formula  space group  system  method  remark  maximum atom-resolved spin moment [μ_B]
BaFeO6SrTa  F-43m  -  LDA  not the ground state  3.710
HoCsSe2  R-3m  -  PBEsol  doubtful: the cells may be in different spin or electronic states, so their differences needn't come from the stated change  3.788
IrCoPbO6  P312  neutral O vacancy, 27-atom cell  HISS  -  1.292
Br4LiRu  I-4  -  HSE06  doubtful: a missing or small moment may come from starting with too little spin, or none  0.767